DFT results

* Sc$_3$Ga$_4$Al$_2$ (space group C2/m, no. 12): r2SCAN meta-GGA L* value 78, CIELAB a* 3, b* 0.00, C* value in CIELAB color space 3
* IrInSn$_2$ (space group Cmcm, no. 63): r2SCAN meta-GGA L* value 80, CIELAB a* 1, b* 2, C* value in CIELAB color space 2
* La$_8$Au$_2$In (space group C2/m, no. 12): r2SCAN meta-GGA L* value 85, CIELAB a* -2, b* 4, C* value in CIELAB color space 4
* Ca$_3$RhIn (space group Fmmm, no. 69): r2SCAN meta-GGA L* value 81, CIELAB a* 0.00, b* 8, C* value in CIELAB color space 8
* ScZnSn (space group P6$_3$/mmc, no. 194): r2SCAN meta-GGA L* value 76, CIELAB a* 3, b* 0.00, C* value in CIELAB color space 3
* PtAg$_6$Au$_5$ (space group C2/m, no. 12): r2SCAN meta-GGA L* value 84, CIELAB a* 1, b* 12, C* value in CIELAB color space 12
* Sr$_2$Cu$_3$In (space group Fmmm, no. 69): r2SCAN meta-GGA L* value 82, CIELAB a* 0.00, b* 8, C* value in CIELAB color space 8
* MgIn$_3$Ga$_2$ (space group C2/m, no. 12): r2SCAN meta-GGA L* value 93, CIELAB a* 0.00, b* -1, C* value in CIELAB color space 1